{"compound": "CaLaScO₄", "space_group": "I4mm", "method": "MACE-MPA-0 (machine-learned potential)", "cell volume V (14 atoms) [Å³]": 200.8}